{"formula": "scheelite-type SrZnF4", "xc": "r2SCAN+U, scaled to measurement", "photoluminescence (PL) emission energy of divalent manganese from r2SCAN with a Hubbard U correction [eV]": 2.12}
{"formula": "MgWO4·H2O", "sg": "C2/c", "xc": "r2SCAN+U, scaled to measurement", "photoluminescence (PL) emission energy of divalent manganese from r2SCAN with a Hubbard U correction [eV]": 1.66}
{"formula": "orthorhombic MgSiN2", "sg": "Pna21", "xc": "r2SCAN+U, scaled to measurement", "photoluminescence (PL) emission energy of divalent manganese from r2SCAN with a Hubbard U correction [eV]": 2.20}